Computed values

Within HSE06, GeSi4 in Imm2, no. 44 is found to have a calculated Eg (direct) of 1.357 eV. PtSe in P42/mmc, no. 131 was studied in HSE06, where its calculated Eg (direct) equals 1.218 eV.